Simulation summary

MgRu₂Se₅ (space group Pmn2₁, #31) / r2SCAN+rVV10 / volume of the conventional unit cell (Z = 10): 1519 Å³
Ru₃As₁₀P₂ (space group P1̄, #2) / HSE06 / volume of the conventional unit cell: 273.0 Å³ / number of atoms in the cell: 15 / volume per atom: 18.20 Å³
Pt2Ga3 (space group P-3m1) / r2SCAN+rVV10 / volume of the conventional unit cell (Z = 1): 80.90 Å³ / volume per atom: 16.18 Å³
Sn₄S₆TeSe (space group Pm, #6) / rVV10 / conventional cell volume: 307.3 Å³ / number of formula units Z: 1 / volume per atom: 25.60 Å³
Mg4RuRhIrAu (space group P2/m) / r²SCAN / unit cell volume: 243.5 Å³ / number of formula units Z: 2
In₂BPAs₂ (space group I4̄m2, #119) / PBE / cell volume: 271.9 Å³ / number of atoms in the cell: 12
TmAgS₂ (space group I4₁md, #109) / r2SCANh / volume of the unit cell: 340.0 Å³ / number of atoms in the cell: 16 / volume per atom: 21.25 Å³
Th₂Te (space group I4/mmm, #139) / r2SCAN+rVV10 / unit cell volume: 190.0 Å³ / number of atoms in the cell: 6 / volume per atom: 31.67 Å³
CaMg₃Zn (space group P2₁/m, #11) / r²SCAN / unit cell volume: 244.6 Å³ / number of atoms in the cell: 10
BaSrCa₆Se₈ (space group Imm2, #44) / PBEsol / conventional cell volume (32 atoms): 875.7 Å³ / volume per atom: 27.37 Å³
Cd5OS4 (space group P21) / r2SCAN+rVV10 / conventional cell volume: 457.6 Å³ / number of formula units Z: 2
HfZr2TaO8 (space group Amm2) / PBE / conventional cell volume: 271.5 Å³ / number of formula units Z: 2 / volume per atom: 11.31 Å³
SrAuO₂ (space group C2/m, #12) / PBEsol / cell volume V (16 atoms): 249.1 Å³
Cu₄ZrS₄ (space group I4̄2m, #121) / r²SCAN / unit-cell volume (Z = 2): 330.5 Å³
Nb₄V₂C₃As₃ (space group C2/c, #15) / r²SCAN / volume of the conventional unit cell: 650.4 Å³ / number of formula units Z: 4 / volume per atom: 13.55 Å³
delta-YH2 (space group Fm-3m) / PBE / unit cell volume: 141.1 Å³ / number of formula units Z: 4 / volume per atom: 11.76 Å³